DFT results

formula	space group	method	conventional cell volume [Å³]	number of formula units Z
Sr2ZrTiO6	P4/mcc	PBEsol	255.9	2